Simulation summary

crystal	symmetry	functional	dimensionless Fröhlich hole–LO-phonon coupling strength	electron polaron coupling constant α
Na2TiI6	P21/c	r2SCAN	2.2	2.7